DFT results

orthorhombic Pt₃Mo₅ (No. 65) / DFT-r2SCAN / unscreened plasma energy of free electrons 4.99 eV / least unscreened plasma energy over polarisations 4.29 eV / plasmonic quality −ε1/ε2 at 633 nm 0.21 / sunlight absorbed by an opaque piece 31 % / daylight through a 10 nm film 13 % / width of hyperbolic range 0.00 eV
tetragonal PrB₂C₂ (No. 127) / DFT-r2SCAN / unscreened plasma energy of free electrons 5.09 eV / least unscreened plasma energy over polarisations 4.78 eV / sunlight absorbed by an opaque piece 52 % / daylight through a 10 nm film 63 % / width of hyperbolic range 0.00 eV
orthorhombic AlRhBa (No. 62) / DFT-r2SCAN / unscreened plasma energy of free electrons 3.40 eV / least unscreened plasma energy over polarisations 3.16 eV / lowest plasmon 9.71 eV / plasmonic quality −ε1/ε2 at 633 nm 0.15 / sunlight absorbed by an opaque piece 42 % / daylight through a 10 nm film 30 %
Ni5Cu2Ga2 (C2/m) / DFT-r2SCAN / unscreened plasma energy of free electrons 4.50 eV / least unscreened plasma energy over polarisations 3.81 eV / lowest plasmon 16.71 eV / plasmonic quality −ε1/ε2 at 633 nm 0.52 / sunlight absorbed by an opaque piece 34 % / daylight through a 10 nm film 29 %